{"formula": "cesium niobate", "sg": "P2_1/c, monoclinic", "xc": "r2SCAN", "cell volume [Å³]": 759.6, "number of atoms in the cell": 40}
{"formula": "SnCdAg2S4", "sg": "Pm, monoclinic", "xc": "HISS", "unit cell volume [Å³]": 199.2, "number of atoms in the cell": 8}
{"formula": "YUPb6", "sg": "P4/mmm", "xc": "r2SCAN", "unit cell volume (8 atoms) [Å³]": 230.4}
{"formula": "NbTa2In2S6", "sg": "P-62m, hexagonal", "xc": "r²SCAN+rVV10", "cell volume [Å³]": 230.1, "number of formula units Z": 1}
{"formula": "Cs4HTeCl", "sg": "I4mm, tetragonal", "xc": "r²SCAN+rVV10", "unit cell volume (14 atoms) [Å³]": 599.2, "volume per atom [Å³]": 42.80}
{"formula": "rocksalt barium oxide", "xc": "PET-OMAD-S+D3(BJ) (machine-learned potential)", "cell volume V [Å³]": 162.6, "number of formula units Z": 4, "volume per atom [Å³]": 20.32}
{"formula": "ordered Mg0.4Cd0.2Zn0.4Te", "sg": "Imm2, orthorhombic", "xc": "r²SCAN+D3(BJ)", "volume of the unit cell [Å³]": 627.3, "number of atoms in the cell": 20}
{"formula": "Bi4In2Ca3", "sg": "Pnnm, orthorhombic", "xc": "SevenNet-0 (machine-learned potential)", "unit-cell volume [Å³]": 593.8, "number of formula units Z": 2}
{"formula": "rutile titanium dioxide", "xc": "PBEsol", "unit cell volume (6 atoms) [Å³]": 61.95}
{"formula": "1T-niobium diselenide", "sg": "P-3m1, trigonal", "xc": "PBE+D2", "unit cell volume [Å³]": 65.84, "number of formula units Z": 1}
{"formula": "SnGa2CdO6", "sg": "P-3m1, trigonal", "xc": "r²SCAN+D3(BJ)", "unit-cell volume [Å³]": 120.7, "number of atoms in the cell": 10, "volume per atom [Å³]": 12.07}
{"formula": "SrCu2O4", "sg": "I41/a", "xc": "PBEsol", "unit cell volume (28 atoms) [Å³]": 334.1, "volume per atom [Å³]": 11.93}